According to r2SCAN shifted to the HSE06 gap, Sn6SiO8 (space group P63mc) has a calculated E_onset − Eg of 0.11 eV, a lowest photon energy with direct absorption coefficient α_dir ≥ 10 μm⁻¹ of 3.22 eV, a linear absorption coefficient (direct transitions, 589 nm) of 0.00 per μm and a photovoltaic efficiency limit of a 0.5 μm film from direct optical transitions of 9.0 %.